DFT results

Compound & Symmetry & Theory & Result \\
\hline
NiAu & No. 187 & GGA-PBEsol & unit cell volume 28.00 Å³; number of formula units Z 1; volume per atom 14.00 Å³ \\
Ti$_{8}$V$_{2}$C$_{3}$N$_{3}$ & No. 156 & GFN1-xTB (tight binding) & unit cell volume 172.4 Å³; number of formula units Z 1 \\